We ran r²SCAN+rVV10 on SnWMoS6 (space group Cm) and found that its unit cell volume is 356.1 Å³ and its number of atoms in the cell is 18.
When LaScSn (space group I4/mmm) is calculated with PET-OMAD-S (machine-learned potential), the unit cell volume is 340.4 Å³ and the number of atoms in the cell is 12.
We ran PBEsol on Ti3Ni5 (space group Im-3m, no. 229) and found that its unit cell volume (16 atoms) is 195.6 Å³.
When La3Ir5Si (space group C2/m, no. 12) is calculated with PBE, the unit cell volume is 684.4 Å³ and the number of formula units Z is 4.
We ran r2SCAN on Ba2Mg3Ga2 (space group C2/m) and found that its unit cell volume (14 atoms) is 422.5 Å³ and its volume per atom is 30.18 Å³.
We ran r2SCAN on OsS2 (space group Pnnm) and found that its unit cell volume is 93.24 Å³ and its number of atoms in the cell is 6.
We ran SevenNet-l3i5 (machine-learned potential) on BaSrCu2Se2F2 (space group P4mm, no. 99) and found that its unit cell volume is 158.4 Å³ and its number of formula units Z is 1.
We ran PET-MAD-S 1.6 (machine-learned potential) on Nb2Sn3Pb (space group Fdd2, no. 43) and found that its unit cell volume (Z = 8) is 1098 Å³ and its volume per atom is 22.88 Å³.